A nitrogen–silicon defect pair (NO–SiY) in cubic Y2O3 [Ia-3, No. 206] was studied in r²SCAN, where its metastable (−/0) CTL above the VBM equals 4.33 eV and its metastable (2−/−) CTL above the VBM equals 3.96 eV.
Fm-3m Cu(100) on Pnnm RuAs2(101) was studied in r2SCAN+rVV10 with HSE06 band edges (remark: this method failed a lab check: a barrier's change between two metals on one substrate), where its n-SBH equals 0.53 eV and its p-SBH equals 0.47 eV.
Within r²SCAN, P on Si's site next to P on Si's site in HfSiO4 [I41/amd] (remark: some electrons of P_Si–P_Si(-6) may be the host's own; P_Si–P_Si(-6) may not be converged; the host may rearrange around P_Si–P_Si(-6); some electrons of P_Si(-3) may be the host's own) is found to have an Eb (P(Si)³⁻ + P(Si)³⁻ -> (P(Si)–P(Si))⁶⁻, > 0 is attractive) of -0.79 eV.
Si2CSn [Fmm2] (+1.5% biaxial strain in the (010) plane) was studied in PET-OMAD-S (machine-learned potential), where its lowest zone-centre optic mode frequency (negative when imaginary) equals 143.8 1/cm.
Within r²SCAN, tetragonal Ru2HfIn [P4/mmm, No. 123] is found to have a density of electronic states at εF of 0.57 per eV per atom.
Y2CTe [R-3m] was studied in r²SCAN, where its absorption cross section per particle volume (C_abs/V) for a small sphere immersed in water, 400 to 700 nm equals 12 μm²/μm³ and its absorption cross section per particle volume (C_abs/V) for a small sphere immersed in water, 700 to 1350 nm equals 3.4 μm²/μm³.
Within r²SCAN, CaScGa2 [Amm2] is found to have a plasma frequency of 2.60 eV, a root mean square (RMS) electron velocity on the Fermi surface of 3.73 ×10⁵ m/s, a ρλ of 29.9 ×10⁻¹⁶ Ω m², a lowest Drude plasma frequency of 1.17 eV, a highest plasma frequency ωp in any direction of 4.01 eV and a resistivity × MFP along the best axis of 12.9 ×10⁻¹⁶ Ω m².
orthorhombic Mg3Rh2Ga9 [Immm, No. 71] was studied in r²SCAN, where its unscreened free-carrier plasma energy ħω_p equals 4.74 eV, its lowest unscreened intraband plasma energy over electric-field directions equals 3.58 eV, its first (lowest) plasmon energy equals 14.89 eV, its localized surface plasmon resonance quality factor −ε1/ε2 at 633 nm equals 0.05, its percentage of solar radiation absorbed by an opaque slab equals 37 % and its visible light transmission (VLT) through a 10 nm film equals 15 %.